Calculated properties

* CuTa2S4 (space group No. 156): r2SCAN+rVV10 mean discharge potential against lithium with a lower cut-off of 0.05 V 1.31 V, lithium storage capacity with a lower cutoff voltage of 0.05 V 387 mAh/g, volume change on Li uptake down to 0.05 V 87 %